Simulation summary

With r2SCAN with spin–orbit coupling, we obtain for GaInSe3 (P6_1, #169) a valence spin splitting of 0.00 meV, a valence spin splitting coefficient α of 0.07 eV Å, a conduction spin splitting of 0.00 meV and a conduction spin splitting coefficient α of 0.05 eV Å.

With r2SCAN with spin–orbit coupling, we obtain for CuPbSe3Y (Cmcm, #63) a valence spin splitting of 0.00 meV, a valence spin splitting coefficient α of 0.00 eV Å, a conduction spin splitting of 0.00 meV and a conduction spin splitting coefficient α of 0.00 eV Å.

With r2SCAN with spin–orbit coupling, we obtain for LiTcO4·3H2O (P6_3mc, #186) a valence spin splitting of 0.00 meV and a conduction spin splitting of 0.00 meV.